Calculated properties

We ran DFT-r2SCAN on PbCu2O2 (space group C2/c) and found that its energy above hull is 15 meV/atom, its cohesive energy is 4.05 eV/atom, its density is 8.09 g/cm³ and its formation energy with spin-orbit coupling is -0.742 eV/atom.

When phosphorus-site oxygen (OP) in Ga₅P₃Se₃ (space group Pmm2) (Wyckoff position 1c at (0.5, 0, 0.75), growth conditions giving the defect its lowest formation energy) is calculated with r²SCAN with HSE06 band edges, the formation energy with Fermi level at valence band top (charge -1) is 3.52 eV.